First-principles data

1. ordered NaMg0.5Zn0.5Sb in #72: r2SCAN+rVV10 ΔE_hull 9 meV atom⁻¹, cohesive energy 2.41 eV/atom, density ρ 4.13 g/cm³, formation energy with SOC -0.513 eV/atom
2. Ba2Y(CO3)2F3 in #60: r2SCAN meta-GGA ΔE_hull 0.0 meV atom⁻¹, cohesive energy 6.13 eV/atom, density ρ 4.62 g/cm³